According to r²SCAN + spin-orbit coupling, electron carriers in ordered Mg0.5Hg0.5O in C2/c has a thermopower S with 1e+18 carriers/cm³ at 900 K of -606 uV/K, a thermopower S with 1e+19 carriers/cm³ at 900 K of -409 uV/K, a thermopower S with 1e+20 carriers/cm³ at 900 K of -227 uV/K and a thermopower S with 1e+21 carriers/cm³ at 900 K of -99 uV/K.
According to r²SCAN+rVV10 with HSE06 band edges, Sr_Cu in CuSrSb in P6_3/mmc has a trap level E_t − E_v (+/0) of 0.37 eV and a trap depth E_c − E_t (+/0) of 0.03 eV.